Simulation summary

Q: What does r²SCAN+rVV10 give for CsLi2TlCl4 [P4/mcc]?
A: The density is 4.01 g/cm³ and the cohesive energy is 3.34 eV/atom.

Task: estimate the r2SCAN result for orthorhombic ZnCd2AsI3 [Amm2, #38].
Answer: density 5.05 g/cm³, energy above competing phases 3 meV/atom and cohesive energy 2.01 eV/atom

Q: What does r²SCAN+rVV10 give for Ca2SBr2 [P63/mmc]?
A: The density is 3.21 g/cm³, the energy above competing phases is 54 meV/atom and the cohesive energy is 4.41 eV/atom.

Q: What does r2SCAN give for rhombohedral Ni11Lu2Si6 [R-3m, #166] (no spin)?
A: The density is 8.35 g/cm³, the cohesive energy is 5.22 eV/atom and the states at Fermi level is 0.53 per eV per atom.

In experiments on LaB4 (P4/mbm), the density is 5.44 g/cm³ (UB4 type, X-ray density).
Q: What does PBE give for tetragonal LaB4 [P4/mbm, #127]?
A: The density is 5.41 g/cm³, the energy above competing phases is -32 meV/atom, the cohesive energy is 6.41 eV/atom and the states at Fermi level is 0.12 per eV per atom.

When TiFe (Pm-3m) is measured, the density is 6.5 g/cm³ (298 K, as-cast) and a = 2.976 Å (superlattice lines not definitely detectable, X-ray diffraction).
Q: What does PBEsol give for CsCl-type TiFe?
A: The density is 6.971 g/cm³, the mean distance to the nearest neighbour is 2.522 Å, the lattice constant a is 2.912 Å and the mean distance from the Fe site to its 8 nearest neighbours is 2.522 Å.

In the lab, PbBaO3 (Pm-3m) shows a density of 8.3 g/cm³ (perovskite).
Q: What does PBE give for cubic PbBaO3?
A: The density is 7.92 g/cm³, the energy above competing phases is 36 meV/atom, the cohesive energy is 4.48 eV/atom and the states at Fermi level is 0.21 per eV per atom.

Task: estimate the r²SCAN+U result for rhombohedral MoVLiCl6 [R3, #146].
Answer: density 3.15 g/cm³